We ran DFT-r2SCAN on tetragonal SrHfN$_{2}$ [P4/nmm] and found that its zz component of the Sr electric-field-gradient tensor in its principal axis system is 3.07 ×10²¹ V/m², its strontium electric field gradient (EFG) asymmetry parameter is 0.00, its absolute value of the nuclear quadrupole coupling constant of strontium is 22.7 MHz, its Sr NQR frequency ν$_{NQR}$ (highest line) is 3.78 MHz, its zz component of the Hf electric-field-gradient tensor in its principal axis system is 3.61 ×10²¹ V/m² and its hafnium electric field gradient (EFG) asymmetry parameter is 0.00.

When orthorhombic SrAg$_{3}$Zn$_{2}$ [Cmcm] is calculated with DFT-r2SCAN, the rigidity modulus is 19.7 GPa, the Young's modulus E is 53.3 GPa, the Poisson's ratio ν is 0.35, the crystal density is 7.17 g cm⁻³, the bulk modulus −V(∂P/∂V) is 58.9 GPa and the elastic anisotropy index Aᵁ is 0.61.

When AgInSTe [Cc] is calculated with DFT-PBEsol (remark: without LO-TO splitting), the highest-frequency Γ mode without LO–TO splitting is 289 cm^-1.

We ran DFT-HSE06 on tetragonal LiSr$_{2}$AuO$_{4}$ [P4/mmm] ((001) plane strained biaxially by +1%) and found that its unit-cell parameter a is 5.766 angstrom, its c-axis lattice parameter is 3.412 angstrom, its crystal density is 6.488 g cm⁻³, its average nearest-neighbour interatomic distance is 2.180 angstrom, its minimum first-shell distance around Li is 2.065 angstrom and its distance from Li to its farthest first-shell neighbor is 2.065 angstrom.

When the (10$\bar{1}$0) hexagonal GdNiAl surface [P$\bar{6}$2m] (thickness t = 11.8 Å) is calculated with DFT-HSE06, the magnetization M is 2.48 μB/atom.

When HfVSi2O7 [C2] is calculated with CHGNet 0.3.0 (machine-learned potential), the lowest q = 0 optical phonon frequency ν$_{opt}$ (minus sign if imaginary) is 103.8 cm^-1.

We ran DFT-r2SCAN on tetragonal Ni$_{2}$Rh$_{4}$GaAl [P4/mmm] and found that its mean Bader basin volume V$_{Bader}$ of Ni is 10.3 Å^3, its mean Bader basin volume V$_{Bader}$ of Rh is 16.7 Å^3, its mean Bader basin volume V$_{Bader}$ of Ga is 10.7 Å^3 and its mean Bader basin volume V$_{Bader}$ of Al is 5.2 Å^3.

When trigonal CeMgInCl$_{6}$ [P$\bar{3}$1c] is calculated with r2SCAN+U, the cell volume per atom is 31.3 Å^3/atom.

We ran DFT-r2SCAN on hexagonal Y$_{3}$RhGa$_{3}$Sn$_{2}$ [P$\bar{6}$2m] and found that its color coordinate L* is 78, its a* (CIELAB colour) is -3, its CIELAB yellow-blue coordinate b* is 3 and its chroma in the CIE L*a*b* colour space is 4.

We ran DFT-r2SCAN on orthorhombic BaNb$_{2}$O$_{6}$ [Pbam] and found that its Fröhlich coupling constant α for electrons is 3.27, its binding energy of the electron polaron is 235 meV, its electron effective mass including polaronic renormalisation is 2.9 m0 and its average LO phonon energy is 71 meV.

When F on O's site in Mg2V2O7 [P-1] (site 2i at 0.13 0.46 0.79) is calculated with DFT-HSE06, the PL FWHM (300 K, hole capture, initial charge 0) is 0.80 eV.

We ran r2SCAN+U on rhombohedral ZnCr$_{2}$TiO$_{6}$ [R3] and found that its second-order elastic constant C$_{15}$ is -4.5 GPa.